Calculated properties

TiCs₂O₃ [Cmcm] was studied in derived from HSE06, and from the study of self-trapping (r2SCAN, with the carrier's self-interaction removed), with any spin-orbit correction, where its calculated band gap (including any spin-orbit correction) minus the self-trapped electron level depth equals 3.70 eV.

Within derived from HSE06, and from the study of self-trapping (r2SCAN, with the carrier's self-interaction removed), with any spin-orbit correction, Ag2TeO3 [P21/c] is found to have a calculated band gap (including any spin-orbit correction) minus the self-trapped electron level depth of 1.95 eV.